formula, symmetry, functional, color coordinate L*, a*, b* coordinate in CIELAB colour space, C* value in CIELAB color space
ScY₃As₄, Cmmm, r2SCAN, 68, 0.00, 1, 1
LaPd4Sb2, P42/mnm, r2SCAN, 76, 0.00, 4, 4
Al₅Zn₂Ca, Immm, r2SCAN, 87, -2, -3, 4
Zn₃Ba, Pmmn, r2SCAN, 78, 7, 6, 9
Sc₆TeSe₃S₂, C2/m, r2SCAN, 70, 8, 43, 44
RhLa₄PS₂, P2/m, r2SCAN+rVV10, 64, 2, -3, 4
Al₂Ba, P6/mmm, r2SCAN, 66, -9, -14, 17
Rh₃ErB, Pm3̄m, r2SCAN, 79, 3, -7, 8